With r²SCAN+rVV10, we obtain for AlH5C6OCl2 in P-1, #2 an elastic constant C45 of -1.1 GPa, an elastic constant C46 of 0.4 GPa and an elastic constant C56 of -1.5 GPa.
With r²SCAN+rVV10, we obtain for La4SSe2Sn in Imma, #74 an elastic constant C11 of 115 GPa, an elastic constant C12 of 69.5 GPa, an elastic constant C13 of 17.7 GPa, an elastic constant C22 of 117 GPa, an elastic constant C23 of 20.3 GPa and an elastic constant C33 of 168 GPa.
With r²SCAN+rVV10, we obtain for Br2O11Te4Zr2 in P-1, #2 an elastic constant C45 of -0.6 GPa, an elastic constant C46 of 4.6 GPa and an elastic constant C56 of 6.7 GPa.
Calculations on Ag2CrF6 in P-1, #2 with r²SCAN+U yield an elastic constant C45 of -0.1 GPa, an elastic constant C46 of -1.2 GPa and an elastic constant C56 of -3.5 GPa.
Calculations on Ca3InSn3 in C2/m, #12 with r²SCAN (remark: elastically unstable) yield an elastic constant C11 of 69.8 GPa, an elastic constant C12 of 31.4 GPa, an elastic constant C13 of 20.0 GPa, an elastic constant C22 of 67.7 GPa, an elastic constant C23 of 28.2 GPa and an elastic constant C33 of 80.8 GPa.
With r²SCAN, we obtain for Na2PtS2 in Cmc21, #36 an elastic constant C44 of 22.1 GPa, an elastic constant C55 of 10.2 GPa and an elastic constant C66 of 16.7 GPa.
Calculations on InRh3S2Sn in R-3m, #166 with r²SCAN yield an elastic constant C11 of 202 GPa, an elastic constant C12 of 80.0 GPa, an elastic constant C13 of 74.2 GPa, an elastic constant C33 of 200 GPa, an elastic constant C44 of 57.8 GPa and an elastic constant C14 of -8.2 GPa.
With r²SCAN, we obtain for AuCa2Ni2 in Immm, #71 an elastic constant C44 of 26.5 GPa, an elastic constant C55 of 23.1 GPa and an elastic constant C66 of 51.2 GPa.
Calculations on Cu2Ge2Zr in I4/mmm, #139 with r²SCAN yield an elastic constant C11 of 197 GPa, an elastic constant C12 of 100 GPa, an elastic constant C13 of 104 GPa, an elastic constant C33 of 199 GPa, an elastic constant C44 of 27.6 GPa and an elastic constant C66 of 59.8 GPa.
Calculations on C14H10CoN6O4 in Cc, #9 with r²SCAN+rVV10 yield an elastic constant C44 of 4.8 GPa, an elastic constant C55 of 6.1 GPa, an elastic constant C66 of 12.0 GPa, an elastic constant C15 of 2.8 GPa, an elastic constant C25 of -1.5 GPa and an elastic constant C35 of 2.7 GPa.
Calculations on Mg3PtRh2 in P-3m1, #164 with r²SCAN yield an elastic constant C11 of 233 GPa, an elastic constant C12 of 88.0 GPa, an elastic constant C13 of 76.5 GPa, an elastic constant C33 of 245 GPa, an elastic constant C44 of 61.5 GPa and an elastic constant C14 of -15.9 GPa.
With r²SCAN, we obtain for AlPt6Zn5 in Immm, #71 an elastic constant C11 of 289 GPa, an elastic constant C12 of 159 GPa, an elastic constant C13 of 163 GPa, an elastic constant C22 of 259 GPa, an elastic constant C23 of 161 GPa and an elastic constant C33 of 288 GPa.
Calculations on Ti6C3N2 in C2/m with r²SCAN yield an elastic constant C44 of 170 GPa, an elastic constant C55 of 177 GPa, an elastic constant C66 of 167 GPa, an elastic constant C15 of -0.8 GPa, an elastic constant C25 of 5.4 GPa and an elastic constant C35 of -0.4 GPa.
Calculations on Mg7Ti in Fm-3m, #225 with r²SCAN yield an elastic constant C11 of 55.0 GPa, an elastic constant C12 of 39.0 GPa and an elastic constant C44 of 43.1 GPa.
Calculations on bismuth selenide bromide (BiSeBr) in Pnma, #62 with r²SCAN+rVV10 yield an elastic constant C11 of 32.2 GPa, an elastic constant C12 of 14.0 GPa, an elastic constant C13 of 20.3 GPa, an elastic constant C22 of 59.2 GPa, an elastic constant C23 of 15.5 GPa and an elastic constant C33 of 21.7 GPa.
Calculations on C18H16BrN in P-1 with r²SCAN+rVV10 yield an elastic constant C24 of 0.8 GPa, an elastic constant C25 of -0.2 GPa, an elastic constant C26 of 0.5 GPa, an elastic constant C34 of 0.0 GPa, an elastic constant C35 of 2.3 GPa and an elastic constant C36 of -0.6 GPa.
Calculations on Bi6HfO8(PO4)2 in C2 with r²SCAN yield an elastic constant C44 of 33.8 GPa, an elastic constant C55 of 35.5 GPa, an elastic constant C66 of 7.8 GPa, an elastic constant C15 of -13.1 GPa, an elastic constant C25 of -7.8 GPa and an elastic constant C35 of -13.8 GPa.
Calculations on AuBi2Ni in P-3m1, #164 with r²SCAN yield an elastic constant C11 of 125 GPa, an elastic constant C12 of 74.3 GPa, an elastic constant C13 of 67.8 GPa, an elastic constant C33 of 134 GPa, an elastic constant C44 of 28.5 GPa and an elastic constant C14 of 9.8 GPa.
With r²SCAN, we obtain for Fe2Ge2Np in C2/m, #12 an elastic constant C44 of 77.8 GPa, an elastic constant C55 of 66.7 GPa, an elastic constant C66 of 62.6 GPa, an elastic constant C15 of -4.7 GPa, an elastic constant C25 of -7.7 GPa and an elastic constant C35 of 13.5 GPa.
Calculations on Zr2PdSb3 in P-4m2 with r²SCAN yield an elastic constant C11 of 150 GPa, an elastic constant C12 of 95.6 GPa, an elastic constant C13 of 74.1 GPa, an elastic constant C33 of 166 GPa, an elastic constant C44 of 24.8 GPa and an elastic constant C66 of 91.5 GPa.
With r²SCAN, we obtain for scandium orthoniobate (ScNbO4) in C2/c, #15 an elastic constant C46 of -3.2 GPa.
Calculations on Au3O6Sc in P-1, #2 with r²SCAN yield an elastic constant C11 of 140 GPa, an elastic constant C12 of 130 GPa, an elastic constant C13 of 118 GPa, an elastic constant C22 of 218 GPa, an elastic constant C23 of 115 GPa and an elastic constant C33 of 253 GPa.
Calculations on La2AgIn in Fm-3m with r²SCAN yield an elastic constant C11 of 59.8 GPa, an elastic constant C12 of 44.5 GPa and an elastic constant C44 of 24.2 GPa.
Calculations on CoMoO3(SeO3)·H2O in P-1, #2 with r²SCAN+U yield an elastic constant C24 of -4.6 GPa, an elastic constant C25 of -5.9 GPa, an elastic constant C26 of -14.0 GPa, an elastic constant C34 of -11.6 GPa, an elastic constant C35 of -11.4 GPa and an elastic constant C36 of -17.6 GPa.